Simulation summary

Q: What does LDA give for SbBN2 (P-6m2, no. 187)?
A: The unit cell volume (4 atoms) is 47.73 Å³.

Task: estimate the r2SCAN result for La2Pd6Ge (Fm-3m, no. 225).
Answer: unit cell volume (36 atoms) 694.8 Å³

Task: estimate the r2SCAN result for In3BiS2SeTe3 (Imm2, no. 44).
Answer: unit cell volume (20 atoms) 557.5 Å³

Task: estimate the PBE+U result for SrSnTi2O6 (P4/mmm, no. 123).
Answer: cell volume V (Z = 1) 124.6 Å³ and volume per atom 12.46 Å³

Q: What does r2SCAN give for CrVO4-type TiPO4?
A: The unit cell volume is 267.6 Å³, the number of atoms in the cell is 24 and the volume per atom is 11.15 Å³.

Q: What does r2SCAN give for CdAl4AsP3S (Pm, no. 6)?
A: The volume of the unit cell (Z = 2) is 434.7 Å³.

Task: estimate the r2SCAN result for Co6PdPt (P6_3/mmc, no. 194).
Answer: cell volume V (Z = 2) 192.0 Å³

Task: estimate the r2SCAN result for NaO3Cl (P2_13, no. 198).
Answer: conventional cell volume (20 atoms) 279.6 Å³

Q: What does PBEsol give for TiTaRu2 (P-6m2, no. 187)?
A: The unit cell volume (4 atoms) is 60.08 Å³.

Task: estimate the r2SCAN result for La3Ni2B2N3 (I4/mmm, no. 139).
Answer: cell volume 281.2 Å³ and number of atoms in the cell 20

Q: What does r2SCAN+rVV10 give for anti-Ruddlesden–Popper Ca4As2O (I4/mmm, no. 139)?
A: The volume of the unit cell is 313.2 Å³ and the number of atoms in the cell is 14.

Task: estimate the r2SCAN+D3(BJ) result for BiCl (C2/m, no. 12).
Answer: unit cell volume (16 atoms) 502.5 Å³

Q: What does r2SCAN give for Li3PSSe3 (Cm)?
A: The cell volume (16 atoms) is 353.7 Å³.

Q: What does r2SCAN give for Ti5Sn3 (P63/mcm)?
A: The unit cell volume (Z = 2) is 303.7 Å³.

Q: What does r2SCAN give for CaYAu2 (P4/mmm)?
A: The cell volume V (4 atoms) is 92.16 Å³ and the volume per atom is 23.04 Å³.

Task: estimate the r2SCAN result for Na2MgSiSe4 (I-42m, no. 121).
Answer: cell volume V 374.1 Å³, number of formula units Z 2 and volume per atom 23.38 Å³

Task: estimate the r2SCAN result for Sc3TaN4 (P3m1, no. 156).
Answer: cell volume 88.80 Å³ and number of formula units Z 1

Q: What does r2SCAN+D4 give for AgCdAlTe3 (Cm, no. 8)?
A: The unit-cell volume (Z = 2) is 382.1 Å³ and the volume per atom is 31.84 Å³.

Q: What does r2SCAN give for In2AlGaP3As (Cm, no. 8)?
A: The unit cell volume is 375.9 Å³, the number of formula units Z is 2 and the volume per atom is 23.49 Å³.

Q: What does PBEsol give for Pb3SSe2 (C2/m)?
A: The conventional cell volume (Z = 2) is 329.7 Å³.

Task: estimate the rigid-ion Morse (force field) result for MgSn2O5 (Cmcm, no. 63).
Answer: volume of the unit cell 415.6 Å³ and number of formula units Z 4

Task: estimate the r2SCAN+rVV10 result for C15H13ClN2O2 (Cc, no. 9).
Answer: cell volume (132 atoms) 1288 Å³ and volume per atom 9.760 Å³

Q: What does r2SCAN+rVV10 give for AgBi2AuS4 (C2/c, no. 15)?
A: The volume of the conventional unit cell (Z = 4) is 743.0 Å³.

Task: estimate the r2SCAN+rVV10 result for Ni2Zr25Br48 (R3m, no. 160).
Answer: cell volume (hexagonal axes, 225 atoms) 5558 Å³ and volume per atom 24.70 Å³

Task: estimate the HSE06 result for Ba2Al7Sn (P-4m2, no. 115).
Answer: unit-cell volume (10 atoms) 244.3 Å³

Task: estimate the PET-MAD-S 1.6 (machine-learned potential) result for Na2SnF6 (P-31m).
Answer: conventional cell volume (9 atoms) 120.4 Å³

Q: What does PBEsol give for ScSi (Pnma, no. 62)?
A: The unit-cell volume (Z = 4) is 140.8 Å³.

Task: estimate the HSE06+D3(BJ) result for C26H8Cl2F14N2O4 (P-1, no. 2).
Answer: cell volume V (56 atoms) 658.5 Å³ and volume per atom 11.76 Å³

Task: estimate the MACE-MPA-0 (machine-learned potential) result for α-CsReO4 (I41/amd).
Answer: cell volume V 577.6 Å³, number of formula units Z 4 and volume per atom 24.07 Å³

Task: estimate the LDA result for MgCrPCl (R3m, no. 160).
Answer: cell volume V (hexagonal axes, Z = 3) 218.2 Å³ and volume per atom 18.18 Å³

Task: estimate the r2SCAN+rVV10 result for Li17Mg5Pd7Ge7Te4 (R3m).
Answer: cell volume (hexagonal axes, Z = 6) 4003 Å³ and volume per atom 16.68 Å³

Task: estimate the PBE result for YScTa2O8 (P2).
Answer: unit cell volume 150.0 Å³, number of formula units Z 1 and volume per atom 12.50 Å³